When Ag4S3O3 (P1) (-2% (100) biaxial strain) is calculated with PBEsol, the lowest optical phonon at the zone centre (negative if imaginary) is 74.88 cm⁻¹. We ran r2SCAN with HSE06 band edges on Er on Pd's site in PdB2O4 (I-42d) (site 4a at 0 0 0) (remark: further charges may be stable) and found that its zero phonon line (hole capture at charge 0) is 2.19 eV, its relaxation energy (hole capture at charge 0) is 0.57 eV, its mean phonon energy (hole capture at charge 0) is 96 meV, its lower bound on the Huang Rhys factor (hole capture at charge 0) is 5.9, its classical barrier to nonradiative capture (hole capture at charge 0) is 1.15 eV and its emission peak if radiative (hole capture at charge 0) is 1.62 eV.